Computed values

Ga4Al [#123] was studied in r2SCAN, where its colour CIELAB (L*) equals 94, its colour CIELAB (a*) equals -2, its colour CIELAB (b*) equals 6 and its colour CIELAB (C*) equals 6.

Within r2SCAN, the YCu5/GaN(10-10) metal-semiconductor junction is found to have an interface energy of 0.52 J/m².

BaMnGa2Ge [#123] (ε_biax = -1.2% in the (100) plane) was studied in N12, where its volume equals 19.6 Å³ per atom.

Pd8Ga2Si [#12] was studied in r2SCAN, where its states at the Fermi level per eV per atom of its element (Pd 4d) equals 0.23, its states at the Fermi level per eV per atom of its element (Ga 4s) equals 0.079, its states at the Fermi level per eV per atom of its element (Ga 4p) equals 0.33 and its states at the Fermi level per eV per atom of its element (Si 3p) equals 0.35.